First-principles data

| Crystal | Space group | Theory | Energy above hull [meV/atom] | Cohesive energy [eV/atom] | Density [g/cm³] |
|---|---|---|---|---|---|
| monoclinic rubidium titanium bromide (Rb₃TiBr₇) | Cm | r2SCAN+rVV10 | 84 | 3.29 | 3.66 |
| Ba5Al3F19 | I4/m | DFT (r2SCAN) | 13 | 5.49 | 4.72 |